{"compound": "Ta3V2Ru", "space_group": "P4/mmm", "method": "r2SCAN meta-GGA", "electric field gradient V_zz at V [×10²¹ V/m²]": 2.13, "(V_xx − V_yy)/V_zz at the V site": 0.00, "size of the V NMR quadrupolar coupling C_Q [MHz]": 2.68, "maximum vanadium nuclear quadrupole resonance (NQR) frequency [MHz]": 0.574, "electric field gradient V_zz at Ru [×10²¹ V/m²]": -5.28, "(V_xx − V_yy)/V_zz at the Ru site": 0.00}
{"compound": "Ca3Rh2Ge2", "space_group": "Pbcm", "method": "r2SCAN meta-GGA", "electric field gradient V_zz at Rh [×10²¹ V/m²]": -11.0, "(V_xx − V_yy)/V_zz at the Rh site": 0.63}
{"compound": "CaFe2O2(PO4)2", "space_group": "Fddd", "method": "r²SCAN+U", "electric field gradient V_zz at P [×10²¹ V/m²]": 1.19, "(V_xx − V_yy)/V_zz at the P site": 0.22}
{"compound": "CaCo3Rh3As4", "space_group": "P-6m2", "method": "r2SCAN meta-GGA", "electric field gradient V_zz at Ca [×10²¹ V/m²]": -0.38, "(V_xx − V_yy)/V_zz at the Ca site": 0.58, "size of the Ca NMR quadrupolar coupling C_Q [MHz]": 0.377, "maximum calcium nuclear quadrupole resonance (NQR) frequency [MHz]": 0.078, "electric field gradient V_zz at Co [×10²¹ V/m²]": 1.76, "(V_xx − V_yy)/V_zz at the Co site": 0.82}